Simulation summary

[r2SCAN+rVV10] C16H28CuN2O10S4 in P-1, no. 2: field gradient Vzz (N) = -2.45 ×10²¹ V/m², field gradient's asymmetry (N) = 0.95, quadrupole coupling size (N) = 1.21 MHz, highest NQR line (N) = 1.20 MHz, field gradient Vzz (Cu) = 0.63 ×10²¹ V/m², field gradient's asymmetry (Cu) = 0.90
[DFT (r2SCAN)] Ni5PtSn2 in I4/mmm, no. 139: field gradient Vzz (Sn) = 0.60 ×10²¹ V/m²
[r2SCAN+rVV10] Na2BiAuCl6 in P1, no. 1: field gradient Vzz (Bi) = -8.38 ×10²¹ V/m², quadrupole coupling size (Bi) = 85.5 MHz, highest NQR line (Bi) = 14.2 MHz
[DFT (r2SCAN)] SmAsSe in P4/nmm: field gradient Vzz (As) = -35.3 ×10²¹ V/m², field gradient's asymmetry (As) = 0.00, quadrupole coupling size (As) = 266 MHz, highest NQR line (As) = 133 MHz, field gradient Vzz (Se) = -3.90 ×10²¹ V/m², field gradient's asymmetry (Se) = 0.00
[r2SCAN+rVV10] BaCeAgSe3 in Cmcm: field gradient Vzz (Ag) = -2.50 ×10²¹ V/m², field gradient's asymmetry (Ag) = 0.89, field gradient Vzz (Ba) = -2.57 ×10²¹ V/m², field gradient's asymmetry (Ba) = 0.21, quadrupole coupling size (Ba) = 14.7 MHz, highest NQR line (Ba) = 7.40 MHz
[r2SCAN+rVV10] C10H18N2NiO8 in P21/c: field gradient Vzz (N) = -7.32 ×10²¹ V/m², field gradient's asymmetry (N) = 0.09, quadrupole coupling size (N) = 3.62 MHz, highest NQR line (N) = 2.79 MHz, field gradient Vzz (Ni) = -2.33 ×10²¹ V/m², field gradient's asymmetry (Ni) = 0.06
[r2SCAN+rVV10] Fr2LiPS4 in Fddd: field gradient Vzz (Fr) = 25.2 ×10²¹ V/m², field gradient's asymmetry (Fr) = 0.77, field gradient Vzz (Li) = -0.017 ×10²¹ V/m², field gradient's asymmetry (Li) = 0.12, quadrupole coupling size (Li) = 0.016 MHz, highest NQR line (Li) = 0.008 MHz
[r2SCAN+U] Ag2NiGaF7 weberite: field gradient Vzz (Ni) = -2.57 ×10²¹ V/m², field gradient's asymmetry (Ni) = 0.05, quadrupole coupling size (Ni) = 10.1 MHz, highest NQR line (Ni) = 5.03 MHz, field gradient Vzz (Ga) = 1.38 ×10²¹ V/m², field gradient's asymmetry (Ga) = 0.32